Ti2MnGa (space group No. 123) / r2SCAN / field gradient Vzz (Ti) -0.32 ×10²¹ V/m² / field gradient's asymmetry (Ti) 0.00 / quadrupole coupling size (Ti) 1.93 MHz / highest NQR line (Ti) 0.415 MHz / field gradient Vzz (Mn) 3.03 ×10²¹ V/m² / field gradient's asymmetry (Mn) 0.00